Calculated properties

Within r2SCAN+rVV10, NaScGa₂Cl₆ (space group P2₁/c) is found to have a nearest neighbours (Sc–Cl) of 2.48 Å, a nearest neighbours (Na–Cl) of 2.74 Å and a nearest neighbours (Ga–Cl) of 2.85 Å.
Ca₂Pt₃ZnSi₄ (space group P-4m2) was studied in DFT-r2SCAN, where its nearest neighbours (Pt–Si) equals 2.40 Å, its nearest neighbours (Zn–Si) equals 2.50 Å and its nearest neighbours (Ca–Si) equals 3.15 Å.
HgMn₄Cl₈ (space group C2/m) was studied in r2SCAN+U, where its nearest neighbours (Mn–Cl) equals 2.53 Å and its nearest neighbours (Hg–Hg) equals 3.73 Å.
Cs₃CeY₂Se₆ (space group C2/m) was studied in r2SCAN+rVV10, where its nearest neighbours (Y–Se) equals 2.90 Å, its nearest neighbours (Ce–Se) equals 2.98 Å and its nearest neighbours (Cs–Se) equals 3.54 Å.
Within r2SCAN+rVV10, Ba₂MgPd₂Al (space group Ibam) is found to have a nearest neighbours (Pd–Al) of 2.55 Å, a nearest neighbours (Mg–Pd) of 2.71 Å and a nearest neighbours (Ba–Pd) of 3.22 Å.
Ca(NH₃)₂Br₂ (space group C2/m) was studied in r2SCAN+rVV10, where its nearest neighbours (N–H) equals 1.02 Å, its nearest neighbours (Ca–N) equals 2.46 Å and its nearest neighbours (H–Br) equals 2.59 Å.
Within r2SCAN+U, CaLaMnTiO6 (space group Pc) is found to have a nearest neighbours (Mn–O) of 1.89 Å, a nearest neighbours (Ti–O) of 1.94 Å, a nearest neighbours (Ca–O) of 2.38 Å and a nearest neighbours (La–O) of 2.40 Å.
KLi₆IrO₆ (space group R-3m) was studied in DFT-r2SCAN, where its nearest neighbours (Li–O) equals 1.92 Å, its nearest neighbours (Ir–O) equals 2.00 Å and its nearest neighbours (K–Li) equals 2.94 Å.